Compound	Space group	Method	Unscreened Drude plasma frequency ħω_p [eV]	Smallest eigenvalue of the unscreened plasma frequency tensor [eV]	Lowest bulk plasmon energy [eV]	Plasmonic FOM (−Re ε/Im ε) at 633 nm	Opaque-surface solar absorptance α_sol [%]	Light transmittance τv of a 10 nm layer [%]
Ga3Ni2Ca4	C2/m, #12	DFT-r2SCAN	3.38	2.74	12.02	0.46	39	37